r²SCAN run on TlCdZrF7 (Cmcm) finished: distance to the next valence band = 0.00 eV
r²SCAN run on Ba2AgTaO6 (Fm-3m, cubic), absolute temperature 300 K finished: median free path (heat carriers) = 16 nm, median speed (heat carriers) = 2.6 km/s, median lifetime (heat carriers) = 6.9 ps
r²SCAN with HSE06 band edges run on chalcopyrite Ga0.5Al0.5P, missing Al atom (remark: further charges may be stable) finished: unpaired electrons (charge +3) = 0.00, unpaired electrons (charge +1) = 0.00, unpaired electrons (charge -1) = 2, unpaired electrons (charge -2) = 1, unpaired electrons (charge -3) = 0.00
r²SCAN run on LaScPt2Si2 (P-3m1, trigonal) finished: bulk modulus = 131 GPa
HSE06 run on Ga2SiO4F2 (Pnma, orthorhombic) finished: theoretical band gap = 6.09 eV
SevenNet-0 (machine-learned potential) run on SrCuGe2Si (I4mm, tetragonal) finished: volume = 19.6 Å³ per atom
r²SCAN run on Na2MgPdH6 (P4/mmm, tetragonal) finished: states at the Fermi level = 0.074 per eV per atom
r²SCAN run on Ti2PtGa (P4/mmm, tetragonal) finished: colour CIELAB (L*) = 78, colour CIELAB (a*) = -2, colour CIELAB (b*) = 4, colour CIELAB (C*) = 4